## Ag2Zn3 (space group Immm)
r2SCAN meta-GGA results
plasma frequency: 8.78 eV
vF,rms: 13.2 ×10⁵ m/s
ρ·λ: 8.84 ×10⁻¹⁶ Ω m²
smallest principal plasma frequency: 7.91 eV
maximum plasma frequency: 9.48 eV
ρ0λ along the best axis: 7.89 ×10⁻¹⁶ Ω m²

## monoclinic Mg8In2Sn (space group No. 12)
r2SCAN meta-GGA results
plasma frequency: 6.44 eV
vF,rms: 9.76 ×10⁵ m/s
ρ·λ: 12.1 ×10⁻¹⁶ Ω m²
smallest principal plasma frequency: 6.34 eV
maximum plasma frequency: 6.60 eV
ρ0λ along the best axis: 11.8 ×10⁻¹⁶ Ω m²

## Ca4PtCu3 (space group Pmm2)
r2SCAN meta-GGA results
plasma frequency: 4.04 eV
vF,rms: 6.11 ×10⁵ m/s
ρ·λ: 19.5 ×10⁻¹⁶ Ω m²
smallest principal plasma frequency: 2.81 eV
maximum plasma frequency: 5.17 eV
ρ0λ along the best axis: 12.3 ×10⁻¹⁶ Ω m²

## tetragonal SrV2As2 (space group No. 139)
r2SCAN meta-GGA results
plasma frequency: 2.92 eV
vF,rms: 4.08 ×10⁵ m/s
ρ·λ: 24.2 ×10⁻¹⁶ Ω m²
smallest principal plasma frequency: 1.96 eV
maximum plasma frequency: 3.30 eV
ρ0λ along the best axis: 19.3 ×10⁻¹⁶ Ω m²

## orthorhombic BaCu2Zn5 (space group No. 71)
r2SCAN meta-GGA results
plasma frequency: 5.46 eV
vF,rms: 6.43 ×10⁵ m/s
ρ·λ: 12.0 ×10⁻¹⁶ Ω m²
smallest principal plasma frequency: 4.62 eV
maximum plasma frequency: 6.53 eV
ρ0λ along the best axis: 8.88 ×10⁻¹⁶ Ω m²

## monoclinic Nb2NiRh2 (space group No. 12)
r2SCAN meta-GGA results
plasma frequency: 4.39 eV
vF,rms: 3.59 ×10⁵ m/s
ρ·λ: 9.99 ×10⁻¹⁶ Ω m²
smallest principal plasma frequency: 4.10 eV
maximum plasma frequency: 4.65 eV
ρ0λ along the best axis: 8.89 ×10⁻¹⁶ Ω m²

## Ti4V2In5 (space group P2/m)
r2SCAN meta-GGA results
plasma frequency: 1.42 eV
vF,rms: 2.17 ×10⁵ m/s
ρ·λ: 57.5 ×10⁻¹⁶ Ω m²
smallest principal plasma frequency: 1.13 eV
maximum plasma frequency: 1.61 eV
ρ0λ along the best axis: 48.0 ×10⁻¹⁶ Ω m²

## NbVWMo (space group F-43m)
r2SCAN meta-GGA results
plasma frequency: 7.62 eV
vF,rms: 6.96 ×10⁵ m/s
ρ·λ: 6.54 ×10⁻¹⁶ Ω m²

## monoclinic Ca8Mg2Rh (space group No. 12)
r2SCAN meta-GGA results
plasma frequency: 2.92 eV
vF,rms: 3.60 ×10⁵ m/s
ρ·λ: 22.4 ×10⁻¹⁶ Ω m²
smallest principal plasma frequency: 2.67 eV
maximum plasma frequency: 3.22 eV
ρ0λ along the best axis: 18.1 ×10⁻¹⁶ Ω m²

## CaZn2AlSi (space group I-4m2)
r2SCAN meta-GGA results
plasma frequency: 5.13 eV
vF,rms: 10.4 ×10⁵ m/s
ρ·λ: 20.7 ×10⁻¹⁶ Ω m²
smallest principal plasma frequency: 1.90 eV
maximum plasma frequency: 6.14 eV
ρ0λ along the best axis: 14.6 ×10⁻¹⁶ Ω m²

## monoclinic La3NTeSe (space group No. 11)
r2SCAN+rVV10 results
plasma frequency: 1.45 eV
vF,rms: 2.71 ×10⁵ m/s
ρ·λ: 67.8 ×10⁻¹⁶ Ω m²
smallest principal plasma frequency: 1.12 eV
maximum plasma frequency: 1.77 eV
ρ0λ along the best axis: 47.4 ×10⁻¹⁶ Ω m²

## orthorhombic ScZr2NiCu2Al3 (space group No. 38)
r2SCAN meta-GGA results
plasma frequency: 3.01 eV
vF,rms: 3.12 ×10⁵ m/s
ρ·λ: 17.9 ×10⁻¹⁶ Ω m²
smallest principal plasma frequency: 2.62 eV
maximum plasma frequency: 3.52 eV
ρ0λ along the best axis: 13.2 ×10⁻¹⁶ Ω m²

## tetragonal MnRhSn4 (space group No. 97)
r2SCAN meta-GGA results
plasma frequency: 2.44 eV
vF,rms: 3.75 ×10⁵ m/s
ρ·λ: 34.1 ×10⁻¹⁶ Ω m²
smallest principal plasma frequency: 2.34 eV
maximum plasma frequency: 2.49 eV
ρ0λ along the best axis: 33.6 ×10⁻¹⁶ Ω m²

## tetragonal ordered Ta0.5Nb2.5Mo2 (space group No. 123)
r2SCAN meta-GGA results
plasma frequency: 7.13 eV
vF,rms: 6.60 ×10⁵ m/s
ρ·λ: 7.04 ×10⁻¹⁶ Ω m²
smallest principal plasma frequency: 6.11 eV
maximum plasma frequency: 7.59 eV
ρ0λ along the best axis: 6.15 ×10⁻¹⁶ Ω m²

## monoclinic FePt2 (space group No. 12)
r2SCAN meta-GGA results
plasma frequency: 5.77 eV
vF,rms: 5.15 ×10⁵ m/s
ρ·λ: 9.18 ×10⁻¹⁶ Ω m²
smallest principal plasma frequency: 4.85 eV
maximum plasma frequency: 7.09 eV
ρ0λ along the best axis: 5.78 ×10⁻¹⁶ Ω m²

## hexagonal Ca3Al4Si2 (space group No. 189)
r2SCAN meta-GGA results
plasma frequency: 3.90 eV
vF,rms: 5.69 ×10⁵ m/s
ρ·λ: 20.1 ×10⁻¹⁶ Ω m²
smallest principal plasma frequency: 3.46 eV
maximum plasma frequency: 4.65 eV
ρ0λ along the best axis: 14.8 ×10⁻¹⁶ Ω m²

## rhombohedral Y8GaTe4S3 (space group No. 166)
r2SCAN+rVV10 results
plasma frequency: 2.44 eV
vF,rms: 4.83 ×10⁵ m/s
ρ·λ: 42.9 ×10⁻¹⁶ Ω m²
smallest principal plasma frequency: 1.54 eV
maximum plasma frequency: 2.79 eV
ρ0λ along the best axis: 33.8 ×10⁻¹⁶ Ω m²

## Pd9In2Sb (space group P4/mmm)
r2SCAN meta-GGA results
plasma frequency: 3.58 eV
vF,rms: 3.74 ×10⁵ m/s
ρ·λ: 17.3 ×10⁻¹⁶ Ω m²
smallest principal plasma frequency: 3.31 eV
maximum plasma frequency: 3.70 eV
ρ0λ along the best axis: 16.8 ×10⁻¹⁶ Ω m²

## Li2Mg2NiPtIn2 (space group P-4m2)
r2SCAN meta-GGA results
plasma frequency: 6.67 eV
vF,rms: 9.00 ×10⁵ m/s
ρ·λ: 10.3 ×10⁻¹⁶ Ω m²
smallest principal plasma frequency: 6.34 eV
maximum plasma frequency: 6.83 eV
ρ0λ along the best axis: 9.82 ×10⁻¹⁶ Ω m²

## MgAu8In2 (space group C2/m)
r2SCAN meta-GGA results
plasma frequency: 6.42 eV
vF,rms: 10.9 ×10⁵ m/s
ρ·λ: 13.5 ×10⁻¹⁶ Ω m²
smallest principal plasma frequency: 5.70 eV
maximum plasma frequency: 7.01 eV
ρ0λ along the best axis: 11.4 ×10⁻¹⁶ Ω m²

## orthorhombic CaNi (space group No. 62)
r2SCAN meta-GGA results
plasma frequency: 2.85 eV
vF,rms: 4.28 ×10⁵ m/s
ρ·λ: 27.2 ×10⁻¹⁶ Ω m²
smallest principal plasma frequency: 2.46 eV
maximum plasma frequency: 3.36 eV
ρ0λ along the best axis: 17.6 ×10⁻¹⁶ Ω m²

## orthorhombic CrRh2Ir (space group No. 38)
r2SCAN meta-GGA results
plasma frequency: 4.12 eV
vF,rms: 3.07 ×10⁵ m/s
ρ·λ: 9.47 ×10⁻¹⁶ Ω m²
smallest principal plasma frequency: 3.17 eV
maximum plasma frequency: 4.53 eV
ρ0λ along the best axis: 8.05 ×10⁻¹⁶ Ω m²

## tetragonal LaMgSn2 (space group No. 123)
r2SCAN meta-GGA results
plasma frequency: 6.14 eV
vF,rms: 8.63 ×10⁵ m/s
ρ·λ: 12.2 ×10⁻¹⁶ Ω m²
smallest principal plasma frequency: 5.24 eV
maximum plasma frequency: 6.54 eV
ρ0λ along the best axis: 11.0 ×10⁻¹⁶ Ω m²

## hexagonal Sc6GaSn2 (space group No. 189)
r2SCAN meta-GGA results
plasma frequency: 2.01 eV
vF,rms: 2.73 ×10⁵ m/s
ρ·λ: 35.3 ×10⁻¹⁶ Ω m²
smallest principal plasma frequency: 1.37 eV
maximum plasma frequency: 2.89 eV
ρ0λ along the best axis: 17.0 ×10⁻¹⁶ Ω m²